With r²SCAN+rVV10, we obtain for hexagonal CaHgC4 (space group P6/mmm, hexagonal) a total spin moment per formula unit of 0.00 μB.